First-principles data

ScMnP (Pnma) by r2SCAN -> magnetic moment at the Sc site -0.21 μ_B, magnetic moment at the Mn site 3.23 μ_B
Sr2Ag6Sn (P-3m1) by r2SCAN -> 4d-projected electron count per Ag site in the occupied bands 9.9, DOS-weighted average of E − E_F over occupied Ag 4d states -5.01 eV, 5s-projected electron count per Sn site in the occupied bands 1.7, DOS-weighted average of E − E_F over occupied Sn 5s states -7.49 eV, 5p-projected electron count per Sn site in the occupied bands 3.7, DOS-weighted average of E − E_F over occupied Sn 5p states -2.47 eV
Zr2SeS (Ama2) by optB88-vdW (remark: doubtful: it includes the strain energy of another functional's geometry) -> enthalpy of formation -1.47 eV atom⁻¹
WSe2(0001) (P6_3/mmc) deposited on Bi2Te3(0001) (R-3m) by r²SCAN+rVV10 with HSE06 band edges -> CBO (WSe2 relative to Bi2Te3) 1.39 eV
HfVCo (Imma) by r2SCAN -> electric field gradient (EFG) V_zz at hafnium nuclei -8.62 ×10²¹ V/m², quadrupole asymmetry parameter for hafnium 0.97, Hf NQCC (absolute value) 702 MHz, highest zero-field quadrupole resonance frequency of the Hf nuclei 135 MHz, electric field gradient (EFG) V_zz at vanadium nuclei 0.96 ×10²¹ V/m², quadrupole asymmetry parameter for vanadium 0.69
TaFe4 (I4/mmm) by r2SCAN -> magnetization M 0.00 μB/atom
a-AlN, electrons trapped by the film itself by HSE06 (remark: this method missed its lab check in oxides; a learned potential made the glass) -> std. dev. over sites, vertical level vs. VBM, -1 → 0 0.28 eV, std. dev. over sites, vertical level vs. VBM, -2 → -1 0.51 eV
Zr3GeO8 (I-42m) by HSE06 -> ion-clamped dielectric constant 4.49, refractive index n 2.12, birefringence Δn 0.073, sub-bandgap reflectance 0.129, electronic dipole polarizability 16.9 Å³ per formula unit
F-43m AlSb(110) on Im-3 CoSb3(110) by r²SCAN+rVV10 -> shortest film–substrate distance 2.39 Å
RuPd2Pt2 (R-3m) by r2SCAN -> Pd NQCC (absolute value) 11.2 MHz, highest zero-field quadrupole resonance frequency of the Pd nuclei 3.35 MHz
LaCoPtSi2 (P4/nmm), keeping the LaIrPtSi2 lattice by LDA -> magnetization M 0.08 μB/atom
Ca2Zr3O8 (C2/m) by PBEsol -> volume 14.1 Å³/atom